Simulation summary

* Cd2Mg2KP3 (R-3m, No. 166): GGA-PBEsol lowest q = 0 optical phonon frequency ν_opt (minus sign if imaginary) 52.02 cm^-1